DFT results

NbTi/a-ZrO₂ by r2SCAN with HSE06 band edges (remark: a learned potential made the glass; doubtful) → hole barrier height 4.032 eV
a-Al₀.₇Y₀.₃O₀.₉₁N₀.₃₉ on a 4H-SiC substrate by r2SCAN with hybrid band edges (remark: a learned potential made the glass) → VBM of 4H-SiC relative to Al₀.₇Y₀.₃O₀.₉₁N₀.₃₉ 1.35 eV
crystalline Be₃Ni/a-HfSiO₄, with 4.5 interfacial O atoms per nm² by r2SCAN with HSE06 band edges (remark: a learned potential made the glass; doubtful) → hole barrier height 4.948 eV
LaSb on amorphous SiO2 by r2SCAN with HSE06 band edges (remark: a learned potential made the glass; doubtful) → hole barrier height 6.12 eV
largely disordered Cu3Sr on amorphous HfSiO4 with 7 O/nm² between them by r2SCAN with HSE06 band edges (remark: a learned potential made the glass; doubtful) → hole barrier height 4.916 eV
TiGe₂(001) [Fddd]/Bi₂Se₃(0001) [R3̄m] contact by r2SCAN+rVV10 with HSE06 band edges (remark: this method failed a lab check: a barrier's change between two metals on one substrate) → hole barrier height 1.24 eV
Cr3Zr on amorphous HfO2 by r2SCAN with HSE06 band edges (remark: a learned potential made the glass; doubtful) → hole barrier height 4.189 eV
NiSb(0001) [P6₃/mmc]/CaIr₂P₂(0001) [P3₂21] contact by r2SCAN+rVV10 with HSE06 band edges (remark: this method failed a lab check: a barrier's change between two metals on one substrate) → hole barrier height 0.22 eV